[r2SCAN+U] Mn3Si2O(PO4)6 (R-3): volume of the conventional unit cell (hexagonal axes) = 1388 Å³, number of atoms in the cell = 108
[HSE06+D3] LiIO3 (lithium iodate) (R-3): volume of the conventional unit cell (hexagonal axes) = 405.6 Å³, number of formula units Z = 6, volume per atom = 13.52 Å³
[PBEsol+D3] orthorhombic silicon disulfide: unit-cell volume (Z = 4) = 266.9 Å³, volume per atom = 22.24 Å³
[r²SCAN] Ba2Cu2PAs (P-6m2): volume of the conventional unit cell (6 atoms) = 145.4 Å³, volume per atom = 24.24 Å³